Compound, Symmetry, System, Functional, Remark, Theoretical bandgap [eV], measured
CaAu6In, "Pm-3, No. 200", -, r2SCAN meta-GGA, -, 0.00, -
Y6SiTe5, C2/m, -, HSE06 hybrid DFT, -, 0.00, -
Ho2O3, P-3m1, -, HISS, not the ground state, 6.23, Ho2O3 (Ia-3): band gap = 5.3 eV
xenotime-type LuAsO4, -, -, GW (G0W0 from r2SCAN), -, 6.97, -
Rb2Pd3S4, Fddd, -, HSE06 hybrid DFT, -, 2.30, -
La3EuO4Cl4, "Pmm2, No. 25", -, r2SCAN meta-GGA, -, 0.33, -
InAl4N2P3, "R3m, No. 160", "(11-20) surface, film thickness 5.5 Å", HSE06 hybrid DFT, -, 1.51, -
CuGa2PS2, "I-4m2, No. 119", "ε_[001] = +1.5%, uniaxial", HSE06 hybrid DFT, -, 1.61, -
TiVW2, "Immm, No. 71", -, r2SCAN meta-GGA, -, 0.00, -
Sm2VO5, "Pnma, No. 62", -, r2SCAN+U, 4f levels left out, 1.65, -
CsTa26S4, "P4/mmm, No. 123", -, r2SCAN meta-GGA, -, 0.00, -
V6PtMg, Pm-3, -, PBEsol+DMFT, -, 0.00, -
Pd8SbP2, "C2/m, No. 12", "biaxial ε∥ = +1.5%, (100) plane", DFT-LDA, -, 0.00, -
C8H4As2, "P2_1/c, No. 14", pressure: 4.5 GPa, DFT-LDA, -, 0.00, -
ScNi, "Pnma, No. 62", -, r2SCAN meta-GGA, -, 0.00, -
MnTi3Se6, "R-3, No. 148", -, HSE06 hybrid DFT, -, 0.56, -
Zn3Fe3(AsO4)4, "P2_1/c, No. 14", -, HSE06 hybrid DFT, -, 2.34, -
NbAl6, "C2/m, No. 12", "ε_[001] = -0.8%, uniaxial", HSE06 hybrid DFT, -, 0.00, -
NiCo2Nb4Se12, "C2/m, No. 12", -, HSE06 hybrid DFT, -, 0.00, -
Lu3O, "P6_3/mcm, No. 193", "biaxial ε∥ = -1.6%, (10-10) plane", HSE06 hybrid DFT, -, 0.00, -
Ca2Pt3, Cmce, -, r2SCAN meta-GGA, -, 0.00, -
K2CuMnBr6, "I4/m, No. 87", -, HSE06 hybrid DFT, -, 1.10, -
Ag2MgGeSeTe3, Cm, -, optB88-vdW, doubtful: the gap is so narrow that the bands may be crossed or inverted, 0.06, -
PtAlF6, "C2/m, No. 12", -, HSE06 hybrid DFT, -, 0.00, -
CH4N2Se, "Pmc2_1, No. 26", +1.8% shear deformation between [100] and [001], HISS, -, 4.47, -
CuVO4, "Imma, No. 74", -, HSE06 hybrid DFT, -, 1.88, -
high quartz (SiO2), -, -, r2SCAN meta-GGA, -, 6.29, SiO2 (phase not stated): band gap = 9.0 eV (indirect)
Sc3TeI7, "P3m1, No. 156", -, DD-r2SCANH with spin-orbit coupling, -, 2.63, -
Tl2SnO3, "Pnma, No. 62", -, HSE06 hybrid DFT, -, 1.98, -
chalcopyrite ZnGeP2, -, "biaxial ε∥ = -1%, (110) plane", revM06, -, 3.19, unstrained ZnGeP2 (I-42d): band gap = 2.2 eV
C6H6CdN8O4, "C2/c, No. 15", -, HSE06 hybrid DFT, -, 5.77, -
ScHOSe, "P2_1/m, No. 11", -, HSE06 hybrid DFT, -, 2.34, -